Simulation summary

formula  symmetry  system  functional  remark  result
tetragonal Fr₃MnBr₅  #140  -  r²SCAN+U+rVV10  -  size of the spin moment per manganese atom with spin-orbit interaction included 4.40 μ_B; net μ_spin (SOC) 5.00 μB per formula unit
tetragonal Y₂Ni₃IrGa₄  #115  -  r2SCAN  -  number of 4d electrons per yttrium atom in filled states 2.0; centroid of the occupied Y 4d PDOS (E_F = 0) -2.65 eV; number of 3d electrons per nickel atom in filled states 8.9; centroid of the occupied Ni 3d PDOS (E_F = 0) -1.91 eV; number of 5d electrons per iridium atom in filled states 8.1; centroid of the occupied Ir 5d PDOS (E_F = 0) -2.87 eV
CsCl-type ScRu  -  -  phonons alone in r²SCAN, at 300 K  -  mean free path of conduction electrons at 300 K with the r2SCAN meta-GGA 11.2 nm
orthorhombic Mg₂CrN₃  #36  -  r2SCAN  -  bulk modulus K 101 GPa
amorphous Ta2O5  -  interstitial Ni  HSE06  this method missed its lab check; a learned potential made the glass  standard deviation over sites of the vertical charge transition level above the VBM, charge +3 to +2 0.38 eV; standard deviation over sites of the vertical charge transition level above the VBM, charge +2 to +1 0.26 eV; standard deviation over sites of the vertical charge transition level above the VBM, charge +1 to +2 0.45 eV; standard deviation over sites of the vertical charge transition level above the VBM, charge 0 to +1 0.57 eV
tetragonal MnAu₂  #139  -  PBEsol  -  majority-spin plasma energy 5.8 eV; N(E_F) for majority spin 0.15 per eV per atom; λ_ep for majority-spin carriers 0.15; electron–phonon transport coupling constant λ_tr for majority-spin carriers 0.14; ω_p for minority-spin electrons 2.9 eV; minority-spin density of states at the Fermi level 0.15 per eV per atom
Hf2AuC  R-3m  -  r2SCAN  -  Hf-5d N(E_F) per eV per Hf atom 0.69; Au-5d N(E_F) per eV per Au atom 0.12; C-2p N(E_F) per eV per C atom 0.075
cubic indium oxide  -  vacancy-F pair (Va_In–F_O)  r2SCAN  -  lowest energy found relative to the nearest-neighbour configuration for defects 4.78 Å apart in charge state -2 0.72 eV; lowest energy found relative to the nearest-neighbour configuration for defects 4.98 Å apart in charge state -2 0.81 eV